LDA predicts that RbMgBiCl6 in P312 has a cell volume V (9 atoms) of 261.8 Å³.